DFT results

Formula, Space group, Functional, Result
monoclinic KNa3CaFe3P4O16, Pm, "a learned potential, harmonic, on a structure that the potential relaxed and DFT didn't", "ω_upper/ω_lower of the lowest phonon gap (MLIP, 1 if none) 1.09; zero-point energy from a machine-learned potential 81.0 meV/atom; MLIP vibrational entropy S_vib at 298 K 526 J/(mol K)"
tetragonal Zr3Ru2Pt, P4/mmm, PBEsol+DMFT, electronic specific heat coefficient Cel/T 10.344 mJ/(mol K²)